Computed values

r2SCAN+rVV10, against HSE06's band edges predicts that Pᵢ in orthorhombic HoSeBr (space group #59) (remark: 4f levels left out) has an acceptor level above the VBM of 1.59 eV and a min(ET − EV, EC − ET) for the deepest defect level of 1.58 eV.
r2SCAN+rVV10, against HSE06's band edges gives P on Se's site in CdAlAsSe (space group R3m) an acceptor level above the VBM of 0.50 eV and a min(ET − EV, EC − ET) for the deepest defect level of 0.50 eV.
r2SCAN, against HSE06's band edges predicts that Fe_{Al} in tetragonal In₂AlP₃ (space group #119) has an acceptor level above the VBM of 1.03 eV and a min(ET − EV, EC − ET) for the deepest defect level of 1.03 eV.
a hydrogen-like model (on r2SCAN's band mass) gives Sc_{Si} in tetragonal BeZnSi₂As₄ (space group #82) (remark: a hydrogen-like estimate) an acceptor level above the VBM of 0.05 eV and a min(ET − EV, EC − ET) for the deepest defect level of 0.05 eV.
r2SCAN, against HSE06's band edges gives Cu_{Zn} in cation-ordered wurtzite Zn₃WN₄ an acceptor level above the VBM of 1.55 eV and a min(ET − EV, EC − ET) for the deepest defect level of 1.55 eV.